Ca2RuH6 in Fm-3m | r²SCAN | net moment per formula unit: 0.00 μB
tetragonal GdScCu<sub>2</sub>O<sub>2</sub>Te<sub>2</sub> in P4mm | TASK (remark: another spin order may be lower) | net moment per formula unit: 7.00 μB
tetragonal lanthanum molybdenum oxide (La<sub>2</sub>MoO<sub>6</sub>) in I-42m | r²SCAN | net moment per formula unit: 0.00 μB
monoclinic Ca(H<sub>2</sub>PO<sub>2</sub>)<sub>2</sub> in C2/c | r²SCAN | net moment per formula unit: 0.00 μB
tetragonal Cu<sub>2</sub>NbO<sub>4</sub>F in P4/nmm | r²SCAN | net moment per formula unit: 0.00 μB
hexagonal Fe<sub>6</sub>PtNi intermetallic in P-6m2 | BLYP (remark: another spin order may be lower) | net moment per formula unit: 6.66 μB
trigonal Ba<sub>3</sub>Nb<sub>6</sub>Si<sub>4</sub>O<sub>26</sub> in P31m | PBE0 | net moment per formula unit: 0.00 μB
tetragonal lanthanum magnesium germanide (La<sub>2</sub>MgGe<sub>2</sub>) in P4/mbm | r²SCAN | net moment per formula unit: 0.00 μB